## CeMn2Si2 (space group I4/mmm)
DFT (r2SCAN) results
remark: the magnetic order is undecided
magnetic moment: 1.03 μB/formula unit

## Ir<sub>3</sub>PtB (space group P-3m1)
DFT (r2SCAN) results
magnetic moment: 0.00 μB/formula unit

## NiMn<sub>2</sub>O<sub>8</sub> (space group P-3)
r2SCAN+U+rVV10 results
magnetic moment: 2.00 μB/formula unit

## Hf<sub>2</sub>Co (space group I4/mcm)
DFT (r2SCAN) results
magnetic moment: 0.00 μB/formula unit

## Y<sub>3</sub>Ir<sub>3</sub>Sn (space group Cmcm)
DFT (r2SCAN) results
magnetic moment: 0.00 μB/formula unit

## LuIr<sub>2</sub>Si (space group R-3m)
DFT (PBE) results
magnetic moment: 0.00 μB/formula unit

## TaMoIn<sub>6</sub> (space group P4/mmm)
DFT (PBE) results
remark: another spin order may be lower
magnetic moment: 0.99 μB/formula unit

## FeS (space group P-6m2)
hybrid DFT (HSE06) results
remark: not the ground state
magnetic moment: 3.82 μB/formula unit

## W<sub>6</sub>TcSi<sub>2</sub> (space group I4/mmm)
DFT (r2SCAN) results
magnetic moment: 0.00 μB/formula unit

## iron sesquioxide (space group R-3c)
DFT (PBEsol) results
remark: other calculations of this phase find no net moment
magnetic moment: 2.0 μB/formula unit

## Sb<sub>4</sub>(TeO<sub>4</sub>)(PO<sub>4</sub>)<sub>3</sub> (space group Cm)
vdW-DF-cx results
remark: the magnetic order is undecided
magnetic moment: 1.00 μB/formula unit

## Fe<sub>2</sub>PtCo (space group Cmmm)
DFT (PBEsol) results
remark: another spin order may be lower
magnetic moment: 7.24 μB/formula unit